Computed values

1. CuEuFTe (102) [P4/nmm, #129], outermost layer CuF, subsurface Te: DFT-r2SCAN moment within spheres of topmost atoms (Eu) 6.71 μB
2. NbSnV [I4mm, #107]: DFT-r2SCAN quadrupole coupling size (V) 1.50 MHz, highest NQR line (V) 0.322 MHz, field gradient Vzz (Sn) -10.6 ×10²¹ V/m², field gradient's asymmetry (Sn) 0.00
3. AlCuMg14O16 [P4/mmm, #123], valence-band holes: HSE06 + spin-orbit coupling Seebeck coefficient at 300 K (doping 1e+18 per cm³) 686 μV/K, Seebeck coefficient at 300 K (doping 1e+19 per cm³) 487 μV/K, Seebeck coefficient at 300 K (doping 1e+20 per cm³) 287 μV/K, Seebeck coefficient at 300 K (doping 1e+21 per cm³) 72 μV/K
4. PdV8 [I4/mmm, #139], at 3 gigapascals: DFT-PBEsol lowest optical phonon at the zone centre (negative if imaginary) 149.3 cm⁻¹
5. Ho2CdGe2 [P4/mbm]: DFT-r2SCAN nearest neighbours (Ge–Ge) 2.49 Å, nearest neighbours (Cd–Ge) 2.88 Å, nearest neighbours (Ho–Ge) 2.92 Å
6. hexagonal Co3N, point defect B_N, substituted fraction x = 1/6: DFT-r2SCAN lattice constant a 4.540 Å, lattice constant c 4.348 Å, mean distance from the doped site to its 6 nearest neighbours 1.932 Å, change in volume per atom 1.946 %
7. Ag2Al2In [P4/mbm, #127]: DFT-r2SCAN volume 18.9 Å³/atom
8. Y2TeS [R3m]: DFT-PBEsol density of states within about 0.2 eV of the Fermi level 0.176 states/eV per atom, mean Fermi velocity 3.348 10⁵ m/s
9. SrCaO2 [P4/mmm], (110) surface, 12.4 Å film: DFT-PBEsol surface electron affinity 1.02 eV
10. Co2MnNi5 [Fmm2, #42]: DFT-r2SCAN shear modulus 83.1 GPa, Young's modulus 219 GPa, Poisson ratio 0.32, density 8.84 g/cm³, hydrostatic bulk modulus 200 GPa, universal anisotropy index 0.54
11. Fr2PbPoSe [P21/m, #11]: r2SCAN+rVV10 field gradient Vzz (Pb) -30.2 ×10²¹ V/m², field gradient's asymmetry (Pb) 0.00, field gradient Vzz (Po) -59.6 ×10²¹ V/m², field gradient's asymmetry (Po) 0.43, field gradient Vzz (Se) 23.2 ×10²¹ V/m², field gradient's asymmetry (Se) 0.12
12. L12 LaTl3 [Pm-3m]: DFT-r2SCAN unscreened plasma energy of free electrons 5.66 eV, lowest plasmon 10.88 eV, plasmonic quality −ε1/ε2 at 633 nm 1.2, sunlight absorbed by an opaque piece 27 %, daylight through a 10 nm film 31 %, mean interband ε2 from 800 to 2500 nm 44
13. fluorite-type CoSi2 [Fm-3m], +2% biaxial strain in the (111) plane, other dimensions held: CHGNet 0.3.0 (machine-learned potential) energy relative to the unstrained cell 11.38 meV/atom, mean in-plane stress, positive in tension 6.840 GPa
14. CaCrMg14O16 [Pmmm, #47]: r2SCAN+U shifted to the HSE06 gap calculated onset above band gap 0.94 eV, onset of direct absorption at 10 per μm 3.07 eV, direct absorption at 589 nm 0.00 per μm, efficiency of an ideal solar cell 0.5 μm thick by direct absorption 1.4 %
15. As6Ca5Si2 [Pbam, #55]: DFT-HSE06 calculated least direct gap 0.78 eV, calculated band gap with spin-orbit coupling 0.72 eV
16. AsGe3Ir4La2 [P-4m2, #115]: DFT-r2SCAN interband ε2 (0.5 eV) 40, interband ε2 (0.75 eV) 38, interband ε2 (1 eV) 35, interband ε2 (1.25 eV) 33, interband ε2 (1.5 eV) 22, interband ε2 (2 eV) 15
17. NiFeSi2O6 [C2/c]: r2SCAN+U net moment 0.00 μB/atom
18. Ag7Pt [C2/m, #12]: SevenNet-0 (machine-learned potential) lowest optical phonon at the zone centre (negative if imaginary) 43.95 cm⁻¹
19. AuTi6Zn5 [Cmmm, #65]: DFT-r2SCAN states at Fermi level with spin-orbit coupling 0.50 per eV per atom
20. BiLaO3 (0001) [R-3, #148], film thickness 9.9 Å: SCAN (remark: doubtful: it includes the strain energy of another functional's geometry) surface energy 1.08 J/m2
21. AlCdInSe3Te [P1, #1]: r2SCAN+rVV10 energy above hull 27 meV/atom, cohesive energy 3.37 eV/atom, density 5.14 g/cm³, formation energy with spin-orbit coupling -0.744 eV/atom
22. InRhSb (111) [Cmce, #64]: DFT-r2SCAN (remark: on (111), O next to In and Rh, H to Rh) energy of H2O's fragments side by side in r2SCAN -0.48 eV
23. SiTeY2 [Cmcm, #63]: DFT-HSE06 net moment 0.00 μB/atom
24. CsLaO4Ti [P21/m, #11]: r2SCAN shifted to the HSE06 gap onset of direct absorption at 1 per μm 5.86 eV, calculated onset above band gap 0.08 eV, onset of direct absorption at 10 per μm 6.11 eV, direct absorption at 589 nm 0.00 per μm, efficiency of an ideal solar cell 0.5 μm thick by direct absorption 0.0 %